{"compound": "ScMg2Rh", "space_group": "No. 139", "method": "r2SCAN meta-GGA", "states at the Fermi level per eV per atom of its element (Sc 3d)": 0.58, "states at the Fermi level per eV per atom of its element (Rh 4d)": 0.19}
{"compound": "Sm(IO3)3 (samarium(III) iodate)", "space_group": "No. 14", "system": "samarium-site erbium (Er_Sm)", "method": "r²SCAN with HSE06 band edges", "zero phonon line (hole capture at charge -2) [eV]": 3.18, "relaxation energy (hole capture at charge -2) [eV]": 0.95, "mean phonon energy (hole capture at charge -2) [meV]": 53, "lower bound on the Huang Rhys factor (hole capture at charge -2)": 17.8, "classical barrier to nonradiative capture (hole capture at charge -2) [eV]": 1.32, "emission peak if radiative (hole capture at charge -2) [eV]": 2.23}
{"compound": "V2Cu3Pd3", "space_group": "No. 21", "method": "MACE-MPA-0 (machine-learned potential)", "remark": "not the ground state", "formation energy [eV per atom]": -0.10}
{"compound": "LaMnF5", "space_group": "C2/c", "method": "r²SCAN+U", "bulk over shear modulus": 3.26, "longitudinal sound speed [km/s]": 5.27, "transverse sound speed [km/s]": 2.46, "mean sound speed [km/s]": 2.77, "Debye temperature [K]": 319, "minimum lattice thermal conductivity [W/(m K)]": 0.85}
{"compound": "Na2Hg2IrO6", "space_group": "No. 12", "method": "r2SCAN meta-GGA", "field gradient Vzz (Na) [×10²¹ V/m²]": 0.67, "field gradient's asymmetry (Na)": 0.02, "quadrupole coupling size (Na) [MHz]": 1.69, "highest NQR line (Na) [MHz]": 0.845}
{"compound": "spinel MnFe2O4", "space_group": "Fd-3m", "system": "at 600 K", "method": "r²SCAN+U", "median free path (heat carriers) [nm]": 50, "median speed (heat carriers) [km/s]": 3.6, "median lifetime (heat carriers) [ps]": 12}
{"compound": "Li4IrCuGe2", "space_group": "No. 115", "method": "r2SCAN meta-GGA", "formation energy [eV per atom]": -0.39}
{"compound": "Li2HfBr6", "space_group": "No. 163", "method": "r²SCAN+rVV10 shifted to the HSE06 gap", "refractive index at 589 nm (across c)": 2.02, "refractive index at 589 nm (along c)": 2.01}
{"compound": "Mg3BN3 (magnesium boronitride)", "space_group": "No. 194", "system": "boron-site tellurium (Te_B), substitution level 1/6", "method": "r2SCAN meta-GGA", "net spin moment of the cell [μB]": 1, "largest spin moment on one atom [μB]": 0.186}
{"compound": "GaBP2", "space_group": "No. 115", "system": "uniaxial strain ε = +0.5% along [001]", "method": "DFT (PBEsol)", "lowest optical phonon at the zone centre (negative if imaginary) [cm⁻¹]": 161.6, "mean lattice thermal conductivity at 300 K [W/(m K)]": 78.26, "lattice thermal conductivity across the c axis at 300 K [W/(m K)]": 86.25, "lattice thermal conductivity along the c axis at 300 K [W/(m K)]": 62.29, "mean lattice thermal conductivity at 300 K with a single isotope of each element [W/(m K)]": 85.55}
{"compound": "Bi2O3 (bismuth trioxide)", "space_group": "No. 167", "lab value": "Bi2O3 (P21/c): formation enthalpy -577 kJ/mol (298 K)", "method": "r2SCAN meta-GGA", "formation energy [eV per atom]": -1.24}
{"compound": "NbMoAl6", "space_group": "No. 123", "system": "uniaxial strain ε = -4.5% along [001]", "method": "rVV10", "volume [Å³ per atom]": 15.2}
{"compound": "Pd(111) on SnO2-ended BaSnO3(001) (cubic perovskite structure)", "method": "r²SCAN+rVV10", "remark": "this method failed a lab check: a work of adhesion's change between two substrates", "work of separation [J/m²]": 1.85, "work of adhesion (at most twice the metal's surface energy) [J/m²]": 1.85, "contact angle [degrees]": 91.1}
{"compound": "corundum-type chromic oxide", "lab value": "formation enthalpy -1139.7 kJ/mol (298 K)", "method": "r²SCAN+U", "formation energy [eV per atom]": -2.38}
{"compound": "I4/mcm TlInSe2(100) on R-3m NaTmS2(0001)", "method": "r²SCAN+rVV10", "work of separation [J/m²]": 0.252, "shortest distance across [Å]": 3.03, "interface dipole [eV]": 1.26}
{"compound": "Ti (10-10)/BaNiO3 (10-10) interface", "method": "r²SCAN+rVV10", "remark": "this method failed a lab check: work of separation", "work of separation [J/m²]": 7.50}